DFT results

ordered Al0.25In0.75As (P-43m) was studied in PET-OMAD-S (machine-learned potential), where its unit cell volume equals 214.4 Å³ and its number of atoms in the cell equals 8.

Within PET-OMat-S (machine-learned potential), Hg1 Mg3 Se4 (P-43m) is found to have a unit cell volume of 222.8 Å³ and a number of formula units Z of 1.

Within PBE+D3(BJ), Ga4 In2 S3 Se3 (Cm) is found to have a unit cell volume (Z = 2) of 587.9 Å³ and a volume per atom of 24.50 Å³.

Within r2SCAN meta-GGA, As2 Ba1 Mn2 (I4/mmm) is found to have a unit cell volume (10 atoms) of 235.5 Å³ and a volume per atom of 23.55 Å³.

NaCl-type SnS was studied in AM05, where its unit cell volume equals 194.7 Å³ and its number of atoms in the cell equals 8.

Within GGA-PBE, B6 Nb3 U1 (R3m) is found to have a unit cell volume (hexagonal axes, Z = 3) of 326.1 Å³ and a volume per atom of 10.87 Å³.

LiI (Fm-3m) was studied in GGA-PBE, where its unit cell volume equals 221.4 Å³ and its number of formula units Z equals 4.

Ca1 Na2 Se4 Si1 (I-42m) was studied in N12, where its unit cell volume (16 atoms) equals 377.3 Å³.